InAlAs2(110) contacted by HfB2 was studied in r2SCAN meta-GGA, where its interface energy equals 1.84 J/m².
Within r2SCAN meta-GGA, lanthanum dititanate (P2_1) is found to have an electron Frohlich coupling of 4.02, an electron polaron binding of 277 meV and a mean longitudinal polar phonon of 67 meV.
Within r2SCAN+rVV10 with HSE06 band edges, lead at the bismuth position in bismoclite (bismuth oxychloride) is found to have a unpaired electrons (charge +1) of 0.00, a unpaired electrons (charge 0) of 1 and a unpaired electrons (charge -1) of 0.00.
Within DFT (PBEsol), Cu5InF8 (I-4) is found to have a formation energy of -1.29 eV/atom.
BaCuBi (P6_3/mmc) was studied in r2SCAN+rVV10, where its colour CIELAB (L*) equals 75, its colour CIELAB (a*) equals -1, its colour CIELAB (b*) equals 15 and its colour CIELAB (C*) equals 15.
Within DFT-LDA, a two-dimensional structure of BiGaSnTe (R3m) (layer count 1) (remark: doubtful) is found to have a surface electron affinity of 4.19 eV.
A two-dimensional structure of UNI (P4/nmm) (number of layers: 2) was studied in rVV10, where its cleavage energy equals 0.38 J/m2.
ordered Rb1.5K0.5F3 (C2/m) was studied in r2SCAN shifted to the HSE06 gap, where its refractive index at 589 nm (at 56° from a) equals 1.35, its refractive index at 589 nm (at 15° from c) equals 1.36 and its refractive index at 589 nm (along b) equals 1.64.
BiInS2 (R-3m) was studied in r2SCAN+rVV10, where its shear modulus equals 19.2 GPa, its Young's modulus equals 52.5 GPa, its Poisson ratio equals 0.37, its density equals 6.35 g/cm³, its hydrostatic bulk modulus equals 63.9 GPa and its universal anisotropy index equals 8.7.
MgCr2SnSe6 (R3) was studied in r2SCAN meta-GGA, where its vibrational free energy (50 K) equals 30 meV/atom, its vibrational free energy (100 K) equals 26 meV/atom, its vibrational free energy (200 K) equals 7 meV/atom, its vibrational free energy (298 K) equals -23 meV/atom, its vibrational free energy (600 K) equals -157 meV/atom and its vibrational free energy (1000 K) equals -395 meV/atom.
Ag9Al2Sn (P4/mmm) was studied in r2SCAN meta-GGA, where its formation energy equals 0.01 eV/atom.
Within AM05, MgCu2Ga (P4/mmm) (+3.6% shear strain between [100] and [001]) is found to have a density of states within about 0.2 eV of the Fermi level of 0.269 states/eV per atom, a mean Fermi velocity of 10.74 10⁵ m/s, an energy relative to the unstrained cell of 3.762 meV/atom and a shear stress of 2.459 GPa.
MnCrSb2O8 (Cmmm) was studied in r2SCAN+U and HSE06, where its electronic permittivity equals 4.42, its ionic permittivity equals 6.22, its refractive index equals 2.10, its birefringence equals 0.257, its reflectance below the gap equals 0.126 and its electronic polarisability equals 16.8 Å³ per formula unit.
Within a dielectric-dependent hybrid + spin-orbit coupling, BaSnO3/KNbO3, coherently strained to (001)-oriented Ba0.5Pb0.5SnO3 is found to have a hole barrier from the first layer into the second of -0.634 eV, a computed first layer's gap of 3.18 eV and a computed second layer's gap of 2.69 eV.
Ba3Ca4Sn4 (Immm) was studied in r2SCAN meta-GGA, where its field gradient Vzz (Ca) equals -1.18 ×10²¹ V/m², its field gradient's asymmetry (Ca) equals 0.73, its quadrupole coupling size (Ca) equals 1.16 MHz and its highest NQR line (Ca) equals 0.236 MHz.
amorphous Mo52W25Ni14Co9 was studied in r2SCAN meta-GGA (remark: a learned potential made the glass), where its density equals 12.234 g/cm³, its mean coordination equals 12.707, its mean bond length equals 2.787 Å and its formation energy equals 0.294 eV/atom.
Within r2SCAN meta-GGA, β-tellurium trioxide is found to have a thermal expansion at 300 K (a) of 9.3 ppm/K, a thermal expansion at 300 K (b) of 9.3 ppm/K and a thermal expansion at 300 K (c) of 4.3 ppm/K.
Within r2SCAN + spin-orbit coupling, Ba2SrBN3 (P4/mmm) (remark: The undoped crystal's own electrons and holes change the coefficient by 10 μV/K or more up to 10¹⁸ per cm³ at 900 K, and the second set's often at heavier doping and lower temperature too. Those values hang on the gap, and on giving electrons and holes the same relaxation time. r2SCAN usually makes a gap too narrow) is found to have a undoped Seebeck coefficient with scattering by density of states (600 K) of -890 μV/K and a undoped Seebeck coefficient with scattering by density of states (900 K) of -614 μV/K.
Within r2SCAN meta-GGA, Zr4NbN4 (I4/m) is found to have an interband ε2 (0.5 eV) of 46, an interband ε2 (0.75 eV) of 56, an interband ε2 (1 eV) of 53, an interband ε2 (1.25 eV) of 34, an interband ε2 (1.5 eV) of 29 and an interband ε2 (2 eV) of 22.
Within r2SCAN meta-GGA, La2IrGa3 (Fmmm) is found to have an interband ε2 (0.5 eV) of 92, an interband ε2 (0.75 eV) of 58, an interband ε2 (1 eV) of 34, an interband ε2 (1.25 eV) of 27, an interband ε2 (1.5 eV) of 19 and an interband ε2 (2 eV) of 10.
Within r2SCAN meta-GGA, La2MgPd3Sn4 (P-4m2) is found to have a volume of 23.4 Å³/atom.
the Pt(111)–Ca-terminated CaZrO3(010) (orthorhombic perovskite structure) interface was studied in r2SCAN+rVV10 (remark: this method failed a lab check: a work of adhesion's change between two substrates), where its work of separation equals 1.36 J/m², its work of adhesion (at most twice the metal's surface energy) equals 1.36 J/m² and its contact angle equals 111 degrees.
Electrons in the conduction band of ZnAl2SeS3 (P1) was studied in HSE06 + spin-orbit coupling, where its highest power factor over relaxation time (with a coefficient of at least 100 microvolt per K, 300 K) equals 5.3 ×10¹⁰ W/(m K² s) and its highest power factor over relaxation time (with a coefficient of at least 100 microvolt per K, 600 K) equals 27 ×10¹⁰ W/(m K² s).
Cs3Ca2US6 (C2/m) was studied in r2SCAN+rVV10, where its electron density of states mass equals 8.3 m_e, its effective density of conduction states at 300 K equals 6e+20 per cm³, its distance to the next conduction band of its spin equals 0.00 eV, its distance to the conduction bottom of the other spin equals 0.39 eV, its hole density of states mass equals 22 m_e and its effective density of valence states at 300 K equals 2.6e+21 per cm³.